First-principles data

Task: estimate the r²SCAN+rVV10 result for TlReO4 in I41/a.
Answer: magnetic moment per formula unit 0.00 μB

Q: What does OFR2 give for fcc CoH?
A: The magnetic moment per formula unit is 1.2 μB.